Computed values

Formula; Symmetry; Case; Method; Remark; Result
ordered MgTe0.25Se0.5S0.25; P-4m2, No. 115; -; r2SCANh; -; static dielectric constant 6.8
Cs3IF2; Immm; -; r2SCAN+rVV10; -; "E above hull 24 meV/atom; cohesive energy E_c 3.45 eV atom⁻¹; crystallographic density D_x 4.28 g cm⁻³; formation energy per atom including spin-orbit coupling -2.519 eV atom⁻¹"
AgCuZn6; Pmm2, No. 25; -; DFT (r2SCAN); -; density of states at the Fermi level 0.21 per eV per atom
MgIn2S4; Fd-3m; -; the study of doping limits (r2SCAN+rVV10, against HSE06's band edges); -; "E_C − E_F at the n-type doping limit 0.20 eV; p-type doping limit relative to the valence band maximum 1.31 eV"
Am2BaMn2O7; I4/mmm, No. 139; -; r2SCAN+U; -; "Ba 5p orbital occupancy per atom 5.9; centroid of the occupied Ba 5p PDOS (E_F = 0) -12.16 eV; Mn 3d orbital occupancy per atom 4.9; centroid of the occupied Mn 3d PDOS (E_F = 0) -4.41 eV; Am 6d orbital occupancy per atom 1.2; centroid of the occupied Am 6d PDOS (E_F = 0) -4.32 eV"
Th2O(PO4)2; Cmce; C on O's site, site 16g at 0.17 0.18 0.42; DD-RSH-CAM; further charges may be stable; "transition level ε(-1/-2) measured from the VBM 6.48 eV; transition level ε(-1/-2) measured down from the CBM 2.79 eV"
In5KS8; C2/m, No. 12; -; DFT (r2SCAN); -; sulfur 3p band centre (filled states only, valence band top at zero) -1.92 eV
IrSbTe; P213, No. 198; V_Sb center, at the defect's most favorable μ limit; r2SCAN with HSE06 band edges; further charges may be stable; defect formation energy at mid-gap 3.29 eV
Sc6Sn2O; Fm-3m; -; DFT (r2SCAN); -; "local magnetic moment on Sc 0.34 Bohr magnetons; local magnetic moment on Sn -0.06 Bohr magnetons"
BrF2Na; P63/mmc, No. 194; at a pressure of 4 GPa; HLE16; -; "direction-averaged optical dielectric constant 2.153; polarization-averaged long-wavelength refractive index 1.467"
MgCu2GeSe4; I-42m; -; PET-MAD-S 1.6 (machine-learned potential); -; ΔH_f -0.58 eV atom⁻¹
Sb2(PO4)3; R-3; -; DFT (r2SCAN); -; saturation magnetization 0.051 T
Cu2GdLaO2Se2; P4mm, No. 99; -; r2SCAN shifted to the HSE06 gap; -; "ordinary refractive index at 589 nm 2.89; n_c(589 nm) 2.73"
TaSe2; -; sheet, two layers, parallel, Se over Se; HSE06+D3(BJ); -; work function 4.75 eV
Ti2PtAl3; R-3m; -; HISS; -; calculated bandgap energy 0.00 eV
NiPTa2; P21/m, No. 11; -; DFT (r2SCAN); -; "bare plasma frequency ω_pl 3.63 eV; root mean square (RMS) electron velocity on the Fermi surface 4.09 ×10⁵ m/s; λ × ρ_0 15.9 ×10⁻¹⁶ Ω m²; ħω_p,min 2.91 eV; maximum plasma energy ħω_p 4.25 eV; ρ × λ (best axis) 11.5 ×10⁻¹⁶ Ω m²"